{"compound": "ZnGeS2", "space_group": "P-3m1", "method": "r²SCAN+rVV10", "magnetic moment per formula unit [μB]": 0.00}
{"compound": "CaMn2Co5", "space_group": "P4/nmm", "method": "r2SCAN", "remark": "the magnetic order is undecided", "magnetic moment per formula unit [μB]": 14.91}
{"compound": "ThSnNSeI", "space_group": "Pmmn", "method": "HSE06", "magnetic moment per formula unit [μB]": 0.00}
{"compound": "orthorhombic RhFeLa₂Ge₄", "space_group": "Amm2", "method": "r2SCAN", "magnetic moment per formula unit [μB]": 0.00}